Crystal & Space group & Method & Remark & Result \\
\hline
La4AsPBr4 & C2/m & rev-vdW-DF2 & - & unit cell volume (Z = 2) 641.9 Å³ \\
Au4C2N3F3 & P-62m & LDA & - & unit cell volume 175.3 Å³; number of atoms in the cell 12 \\
SrSnV2O8 & P-3m1 & r2SCAN & - & unit cell volume (Z = 1) 184.3 Å³ \\
Sr2ZnO2(SeO4) & P212121 & r2SCAN & - & unit cell volume (Z = 4) 640.4 Å³ \\
Ir2Ni2Ge3Si & Pm & LDA & - & unit cell volume 111.8 Å³; number of atoms in the cell 8 \\
YPt2NiGa4 & R-3m & HSE03 & - & unit cell volume (hexagonal axes, 24 atoms) 395.4 Å³ \\
Na2AsPS4 & P1 & optB86b-vdW & - & unit cell volume (Z = 1) 180.6 Å³; volume per atom 22.57 Å³ \\
SrCaPb4Sn2Te8 & I4/mmm & PET-MAD-S 1.6 (machine-learned potential) & - & unit cell volume 1103 Å³; number of formula units Z 2 \\
BaSrLaFeO6 & F-43m & PBEsol & not the ground state & unit cell volume (40 atoms) 567.5 Å³ \\
ZrTi3N2 & Imma & PBEsol & - & unit cell volume 311.3 Å³; number of atoms in the cell 24 \\
CuGePTe & R3m & HSEsol & - & unit cell volume (hexagonal axes) 268.6 Å³; number of formula units Z 3; volume per atom 22.38 Å³ \\
Ba3Mo2As4 & Pm & r2SCAN & - & unit cell volume 797.9 Å³; number of formula units Z 3 \\